DFT results

Formula; Space group; Functional; Result
Sc2Te2S2O13; P-1; r²SCAN; "elastic stiffness C44 22.6 GPa; elastic stiffness C55 31.1 GPa; elastic stiffness C66 46.7 GPa; elastic stiffness C14 -2.2 GPa; elastic stiffness C15 -0.8 GPa; elastic stiffness C16 9.0 GPa"
iron(III) oxyfluoride; #14; r2SCAN+U; "elastic stiffness C11 240 GPa; elastic stiffness C12 115 GPa; elastic stiffness C13 97.9 GPa; elastic stiffness C22 177 GPa; elastic stiffness C23 96.1 GPa; elastic stiffness C33 190 GPa"
Sr6Ga5; #71; r²SCAN; "elastic stiffness C11 54.8 GPa; elastic stiffness C13 10.9 GPa; elastic stiffness C22 54.4 GPa; elastic stiffness C23 14.5 GPa; elastic stiffness C33 55.7 GPa"
Sc3TaMn8; #1; r²SCAN; "elastic stiffness C11 166 GPa; elastic stiffness C12 27.1 GPa; elastic stiffness C13 22.3 GPa; elastic stiffness C22 186 GPa; elastic stiffness C23 19.5 GPa; elastic stiffness C33 172 GPa"
MnSiO3; Pbcn; r2SCAN+U; "elastic stiffness C11 168 GPa; elastic stiffness C12 78.0 GPa; elastic stiffness C13 52.5 GPa; elastic stiffness C22 113 GPa; elastic stiffness C23 55.4 GPa; elastic stiffness C33 209 GPa"
W3CrB4; #44; r²SCAN; "elastic stiffness C44 238 GPa; elastic stiffness C55 226 GPa; elastic stiffness C66 262 GPa"
AsP3; #6; r2SCAN+rVV10; "elastic stiffness C44 6.3 GPa; elastic stiffness C55 11.0 GPa; elastic stiffness C66 48.9 GPa; elastic stiffness C15 0.9 GPa; elastic stiffness C25 3.9 GPa; elastic stiffness C35 -1.9 GPa"
CaSn4Te5; #71; r2SCAN+rVV10; "elastic stiffness C11 82.4 GPa; elastic stiffness C12 5.2 GPa; elastic stiffness C13 48.8 GPa; elastic stiffness C22 129 GPa; elastic stiffness C23 5.2 GPa; elastic stiffness C33 83.8 GPa"
Ba8Ga2Ge; C2/m; r²SCAN; "elastic stiffness C44 10.9 GPa; elastic stiffness C55 3.8 GPa; elastic stiffness C66 12.1 GPa; elastic stiffness C15 -3.8 GPa; elastic stiffness C25 -1.1 GPa; elastic stiffness C35 -2.8 GPa"
Sn3Se4; C2/m; r2SCAN+rVV10; "elastic stiffness C11 61.7 GPa; elastic stiffness C12 37.8 GPa; elastic stiffness C13 36.9 GPa; elastic stiffness C22 76.3 GPa; elastic stiffness C23 32.6 GPa; elastic stiffness C33 68.3 GPa"
CuZn(OH)3Cl; #11; r2SCAN+rVV10; "elastic stiffness C44 18.5 GPa; elastic stiffness C55 13.0 GPa; elastic stiffness C66 33.7 GPa; elastic stiffness C15 1.8 GPa; elastic stiffness C25 2.2 GPa; elastic stiffness C35 -0.1 GPa"
Ca2AuGa; #38; r²SCAN; "elastic stiffness C11 61.0 GPa; elastic stiffness C12 41.2 GPa; elastic stiffness C13 49.2 GPa; elastic stiffness C22 41.7 GPa; elastic stiffness C23 34.3 GPa; elastic stiffness C33 59.5 GPa"